{"compound": "Cd4SSe3", "space_group": "No. 160", "method": "LDA+U", "unit cell volume (hexagonal axes, 24 atoms) [Å³]": 630.4}
{"compound": "Ni2Cu", "space_group": "No. 164", "method": "GGA-PBEsol", "cell volume (Z = 4) [Å³]": 128.2, "volume per atom [Å³]": 10.68}
{"compound": "MgZr5In4", "space_group": "No. 123", "method": "r²SCAN", "unit cell volume (Z = 1) [Å³]": 220.8, "volume per atom [Å³]": 22.08}
{"compound": "TiMoGe2Si2", "space_group": "No. 38", "method": "r²SCAN", "cell volume [Å³]": 174.5, "number of atoms in the cell": 12}
{"compound": "CoNiAs", "space_group": "No. 216", "method": "WC", "unit cell volume (Z = 4) [Å³]": 155.1}
{"compound": "Sr2BiInS5", "space_group": "No. 36", "method": "r²SCAN", "unit-cell volume (36 atoms) [Å³]": 915.0}
{"compound": "SnGeMoSiO6", "space_group": "No. 146", "method": "r2SCAN+rVV10", "unit cell volume (hexagonal axes) [Å³]": 417.9, "number of formula units Z": 3, "volume per atom [Å³]": 13.93}
{"compound": "ZrAuIn", "space_group": "No. 194", "method": "GGA-PBEsol", "volume of the unit cell (Z = 2) [Å³]": 119.8}